DFT results

Calculations on tetragonal CrGe2 [I4/mmm, No. 139] with DFT-PBEsol yield a formation energy from the elements of -0.03 eV atom⁻¹. Calculations on Pb2CdCl6 [Pnnm] with r2SCAN+rVV10 yield a formation energy from the elements of -1.39 eV atom⁻¹. Calculations on orthorhombic PtZr [Pnma, No. 62] with DFT (r2SCAN) yield a formation energy from the elements of -1.19 eV atom⁻¹. When PtZr (Cmcm) is measured, the formation enthalpy is -190 kJ/mol. Calculations on tetragonal AuBaCu3Te2 [P4/nmm, No. 129] with DFT-PBEsol yield a formation energy from the elements of -0.47 eV atom⁻¹. With DFT (r2SCAN), we obtain for tetragonal GaMoRh6 [P4/mmm, No. 123] a formation energy from the elements of -0.33 eV atom⁻¹. With DFT (r2SCAN), we obtain for orthorhombic HfNiZr [Ima2, No. 46] a formation energy from the elements of -0.31 eV atom⁻¹. With SCAN, we obtain for NaAlTiSe4 [I-4] a formation energy from the elements of -1.11 eV atom⁻¹. With DFT (r2SCAN), we obtain for cubic CaCdCu4 [F-43m, No. 216] a formation energy from the elements of -0.13 eV atom⁻¹.